r²SCAN with HSE06 band edges run on In3AlP4 (P-43m), antisite P on the Al sublattice finished: PL FWHM (300 K, hole capture, initial charge +1) = 0.29 eV
r²SCAN with HSE06 band edges run on Mg2SnGeN4 (Pmn2_1), antisite Mg on the Sn sublattice finished: 300 K emission peak width (FWHM) for capture of a CBM electron by the -1 charge state = 0.48 eV
r²SCAN with HSE06 band edges run on Y2Mo4O15 (P21/c), interstitial H (remark: further charges may be stable) finished: PL FWHM (300 K, hole capture, initial charge 0) = 0.76 eV
r²SCAN with HSE06 band edges run on orthorhombic indium vanadate, interstitial H finished: PL FWHM (300 K, hole capture, initial charge 0) = 0.68 eV
r²SCAN with HSE06 band edges run on AgZnVO4 (I-4), Mo on V's site (remark: further charges may be stable) finished: PL FWHM (300 K, hole capture, initial charge 0) = 0.59 eV
r²SCAN with HSE06 band edges run on BaLa2ZnO5 (I4/mcm), N on O's site, site 16l at 0.15 0.65 0.37 (remark: further charges may be stable) finished: 300 K emission peak width (FWHM) for capture of a CBM electron by the 0 charge state = 0.58 eV
r²SCAN with HSE06 band edges run on Ca3Zn3Te2O12 garnet, Li dopant on a Ca site (remark: further charges may be stable) finished: 300 K emission peak width (FWHM) for capture of a CBM electron by the 0 charge state = 0.65 eV
r²SCAN with HSE06 band edges run on scandium molybdate (Pbcn), C dopant on an O site, 8d: 0.17, 0.36, 0.2 (remark: further charges may be stable) finished: 300 K emission peak width (FWHM) for capture of a CBM electron by the +3 charge state = 0.75 eV
r²SCAN with HSE06 band edges run on natrotantite (Na2Ta4O11), native Ta interstitial (remark: further charges may be stable) finished: PL FWHM (300 K, hole capture, initial charge +3) = 0.62 eV
DD-RSH-CAM run on monoclinic zirconium dioxide, interstitial Cl (remark: further charges may be stable) finished: 300 K emission peak width (FWHM) for capture of a CBM electron by the 0 charge state = 0.76 eV
r²SCAN+rVV10 with HSE06 band edges run on aluminium selenide (Cc), As dopant on a Se site, at (0.16, 0.08, 0.38), Wyckoff 4a finished: 300 K emission peak width (FWHM) for capture of a CBM electron by the 0 charge state = 0.44 eV
r²SCAN+rVV10 with HSE06 band edges run on orpiment (arsenic(III) sulfide), antisite As on the S sublattice, at (0.06, 0.71, 0.12) on a 4e lattice site (remark: further charges may be stable) finished: PL FWHM (300 K, hole capture, initial charge -1) = 0.27 eV